First-principles data

B33 HfPt in Cmcm was studied in GGA-PBE, where its total magnetic moment per formula unit equals 0.00 Bohr magnetons.
Within r²SCAN, Be1 Ir1 Li2 O4 in P4/nmm, no. 129 is found to have a total magnetic moment per formula unit of 0.00 Bohr magnetons.
Within GGA-PBEsol, TiAu3 in Pmmn is found to have a total magnetic moment per formula unit of 0.00 Bohr magnetons.
In1 Si1 Te3 in P-31m, no. 162 was studied in HSE06+D3, where its total magnetic moment per formula unit equals 0.00 Bohr magnetons.
Within GGA-PBEsol, Co1 Mn1 Ni1 Pd1 in Pmmm, no. 47 (remark: another spin order may be lower) is found to have a total magnetic moment per formula unit of 5.50 Bohr magnetons.
Within r²SCAN, C1 Hf2 N1 in I4<sub>1</sub>/amd, no. 141 is found to have a total magnetic moment per formula unit of 0.00 Bohr magnetons.
Within r²SCAN+rVV10, Cs2NaBi in F-43m is found to have a total magnetic moment per formula unit of 0.00 Bohr magnetons.
Within r²SCAN, Ca1 Cu2 Sn2 in C2/m, no. 12 is found to have a total magnetic moment per formula unit of 0.00 Bohr magnetons.
Mo1 S2 Te2 W1 in Pmma, no. 51 was studied in r²SCAN+rVV10, where its total magnetic moment per formula unit equals 0.00 Bohr magnetons.
Within r²SCAN, Co3 Cu1 Ni3 in P4/nmm, no. 129 (remark: the magnetic order is undecided) is found to have a total magnetic moment per formula unit of 0.00 Bohr magnetons.
Within r²SCAN, Cu1 Li1 O2 Pu2 Se2 in P-4m2, no. 115 is found to have a total magnetic moment per formula unit of 10.0 Bohr magnetons.
Within r²SCAN+rVV10, Ge1 Rb3 Se3 in C2/c, no. 15 is found to have a total magnetic moment per formula unit of 0.00 Bohr magnetons.
Within WC, Ge1 Mn1 Pt1 in P6<sub>3</sub>/mmc, no. 194 is found to have a total magnetic moment per formula unit of 3.40 Bohr magnetons.
Ca1 N4 Zr3 in Pm-3m, no. 221 was studied in r²SCAN+rVV10, where its total magnetic moment per formula unit equals 0.00 Bohr magnetons.
SrSeCl in P21/c was studied in vdW-DF-cx, where its total magnetic moment per formula unit equals 0.00 Bohr magnetons.
BaSi2P2ON6 in Pmn21 was studied in r²SCAN, where its total magnetic moment per formula unit equals 0.00 Bohr magnetons.